Ba4Zn3Bi8 (P-4m2) was studied in r2SCAN+rVV10, where its ΔE_hull equals 65 meV/atom, its E_coh per atom equals 2.89 eV atom⁻¹, its DOS(EF) equals 0.45 per eV per atom, its Sommerfeld parameter γ from the bare DOS at EF equals 16.1 mJ/(mol K²), its crystallographic density Dx equals 8.04 g cm⁻³ and its E_form (SOC) equals -0.616 eV atom⁻¹.
La2In3N5 (Pmn21) was studied in PET-MAD, harmonic, on a structure that the potential relaxed and DFT didn't, where its upper edge divided by lower edge of the lowest-frequency gap in the phonon spectrum computed with a machine-learning force field (1 without a gap) equals 1, its EZP (ML potential) equals 53.1 meV/atom and its MLIP vibrational entropy S_vib at 298 K equals 254 J/(mol K).
Ag3MnBr2F6 (C2/m) was studied in r2SCAN+U, where its ΔE_hull equals 9 meV/atom, its DOS(EF) equals 0.46 per eV per atom, its Sommerfeld parameter γ from the bare DOS at EF equals 13.1 mJ/(mol K²) and its crystallographic density Dx equals 5.41 g cm⁻³.
Within r2SCAN, harmonic, Zr3AlC2 MAX phase is found to have an upper bound over lower bound of the lowest forbidden phonon frequency range (DFT-r2SCAN, 1 if there is none) of 1.06, a phonon zero-point energy computed with the r2SCAN functional of 58.3 meV/atom and a lattice vibrational entropy (r2SCAN, T = 298 K) of 130.8 J/(mol K).